Computed values

- MgHfCu$_2$ (P4/mmm): r²SCAN unscreened Drude plasma energy 5.43 eV, lowest bulk plasmon energy 12.41 eV, plasmonic quality factor −ε$_1$/ε$_2$ at 633 nm 0.63, solar absorptance of an opaque sample 40 %, visible light transmittance of a 10 nm film 37 %, hyperbolic window width 0.00 eV
- In2AsN (P4/mmm), at 6 GPa: GGA-PBEsol minimum optical phonon frequency ω$_{min}$ at the Γ point (imaginary modes negative) -150.1 cm^-1
- LiCu2SbS4 (I-42m): r²SCAN vibrational free energy at 50 K 38 meV/atom, vibrational free energy at 100 K 34 meV/atom, vibrational free energy at 200 K 17 meV/atom, vibrational free energy at 298 K -10 meV/atom, vibrational free energy at 600 K -135 meV/atom, vibrational free energy at 1000 K -359 meV/atom
- NiBi (Cmcm): r²SCAN λ at the reflectance dip 440 nm, reflectance at the dip minimum 53 %
- TiIn (P4/mmm): r²SCAN highest magnetic moment on any atom 1.07 μB, μ_0M_s 0.00 T, unsigned degree of spin polarisation at E$_F$ 0.00 %, FM stabilisation energy against the most favourable competing order -17 meV per magnetic atom
- W2MoGe3Si3 (Fmm2): r²SCAN+SOC density of states N(E) averaged over approximately E$_F$ ± 0.4 eV 0.160 states/eV per atom
- Heusler Co$_2$TiSn (Fm-3m), (1 0 0) surface, terminated by half a layer of Co, with TiSn beneath: r²SCAN site-projected magnetic moment of the outermost Co atoms 1.37 μB
- CrNb$_2$Te$_2$Se$_4$ (P1): r²SCAN+rVV10 absolute local spin moment on Cr including SOC 2.83 μB
- BaLaCuSe$_3$ (Cmcm): HSE06 with spin–orbit coupling conductivity-to-relaxation-time ratio (undoped, a direction, 900 K) 6.9e-05 ×10¹⁸ per Ω m s, ratio of b-axis electrical conductivity to relaxation time at 900 K without doping 4e-05 ×10¹⁸ per Ω m s, intrinsic electrical conductivity in the c direction divided by the relaxation time at 900 K 3.3e-05 ×10¹⁸ per Ω m s
- MgCr$_4$Se$_8$ (F-43m), for T = 300 K: r²SCAN (remark: metallic, and in good metals electrons carry most of the heat; the lattice part leaves out scattering by electrons, so may be too high) phonon thermal conductivity (κ$_{ph}$) 3.7 W/m·K, monoisotopic lattice thermal conductivity 3.7 W/m·K, lattice thermal conductivity of a polycrystal with 100 nm grains 2.2 W/m·K, phonon thermal diffusivity 2.1 mm²/s, ρc_v 1.77 MJ/(m³ K), C$_v$-weighted anharmonic phonon linewidth as % of frequency 1.4
- Sn$_2$O$_3$ (R-3): Boltzmann equation in r²SCAN+rVV10 relative coherence contribution to the lattice thermal conductivity at room temperature (BTE, r2SCAN) 1.02 %, mean relative spectral width of the phonon modes at room temperature from Boltzmann transport theory at the r²SCAN level 1.07 %, ⟨κ$_{latt}$⟩ at room temperature (r2SCAN, plus dispersion for layers and chains) 19.6 W/m·K
- RuNi$_3$ (Pm-3m): WC density of states N(E) averaged over approximately E$_F$ ± 0.2 eV 1.779 states/eV per atom, G$_H$ 102.7 GPa, VRH Young's modulus 271.6 GPa, elastic stiffness coefficient c$_{11}$ 337.1 GPa, elastic stiffness coefficient c$_{12}$ 214.4 GPa, elastic stiffness coefficient c$_{44}$ 145.0 GPa